Computed values

compound, space group, functional, remark, result
ScMgCu₄, No. 216, DFT-PBE, -, volume of the conventional unit cell (Z = 4) 354.2 Å³
Li₄Dy₃ScS₈, No. 166, DFT-r2SCAN, -, unit-cell volume (hexagonal axes) 948.5 Å³; number of atoms in the cell 48
YCo₄B, No. 191, DFT-r2SCAN, doubtful, cell volume V 146.9 Å³; number of atoms in the cell 12
ThCu2As2, P-3m1, DFT-r2SCAN, -, unit cell volume (5 atoms) 99.00 Å³
MgPb₄Se₅, No. 12, PET-OMAD-S (machine-learned potential), -, conventional cell volume 535.5 Å³; number of formula units Z 2
Cd₂PbS₂Te, No. 156, PBEsol+D3, -, volume of the unit cell 184.8 Å³; number of atoms in the cell 6; volume per atom 30.80 Å³
ZnTi₂Te₄, No. 8, DFT-r2SCAN, -, unit-cell volume (Z = 2) 383.6 Å³
YOCl, No. 166, rVV10, -, unit cell volume (hexagonal axes) 351.4 Å³; number of atoms in the cell 18
BaPb₂O₃, No. 147, vdW-DF-cx, -, unit cell volume 288.6 Å³; number of atoms in the cell 12
SrGaC₃, No. 191, DFT-r2SCAN, -, conventional cell volume (10 atoms) 152.3 Å³; volume per atom 15.23 Å³
MgSn₃N₄, No. 221, PET-OMat-S (machine-learned potential), -, unit cell volume (8 atoms) 104.2 Å³
Fe₃Al₂Si, No. 123, DFT-PBEsol, doubtful: it relaxed to a cell whose proportions differ from the given one's by over 8%, volume of the conventional unit cell (Z = 1) 66.06 Å³